Cu4ZnS5 (#156) / DFT-r2SCAN / shear modulus 27 GPa / Young's modulus 73 GPa
La4BiAs2Te (#10) / r²SCAN+rVV10 / shear modulus 37.2 GPa / Young's modulus 93.5 GPa / Poisson ratio 0.26 / density 6.74 g/cm³ / hydrostatic bulk modulus 64.4 GPa / universal anisotropy index 1.4
Zr4SbAsP2 (P-6m2) / DFT-r2SCAN / shear modulus 77.2 GPa / Young's modulus 193 GPa / Poisson ratio 0.25 / density 6.36 g/cm³ / hydrostatic bulk modulus 127 GPa / universal anisotropy index 0.62
Rh3Ge2 (#164) / DFT-r2SCAN / shear modulus 69.9 GPa / Young's modulus 187 GPa / Poisson ratio 0.34 / density 10.1 g/cm³ / hydrostatic bulk modulus 191 GPa / universal anisotropy index 0.42
Ca2PdAu (P4/mmm) / DFT-r2SCAN / shear modulus 24.9 GPa / Young's modulus 65.3 GPa / Poisson ratio 0.31 / density 7.07 g/cm³ / hydrostatic bulk modulus 57.8 GPa / universal anisotropy index 0.01
Ho3FeB7 (#63) / DFT-r2SCAN / shear modulus 157 GPa / Young's modulus 362 GPa / Poisson ratio 0.16 / density 8.50 g/cm³ / hydrostatic bulk modulus 176 GPa / universal anisotropy index 0.05
ScNiRu (Imma) / DFT-r2SCAN / shear modulus 67 GPa / Young's modulus 178 GPa
SrMg4ZnIn2 (#166) / DFT-r2SCAN / shear modulus 18.5 GPa / Young's modulus 47.1 GPa / Poisson ratio 0.27 / density 4.07 g/cm³ / hydrostatic bulk modulus 32.0 GPa / universal anisotropy index 0.59